- RaSb2Sr2 (P-3m1): r2SCAN+rVV10 in-plane electron effective mass m*ab 0.61 mₑ, electron effective mass along c 0.70 mₑ
- Al2RuZr (F-43m): DFT-PBEsol formation energy from the elements -0.51 eV atom⁻¹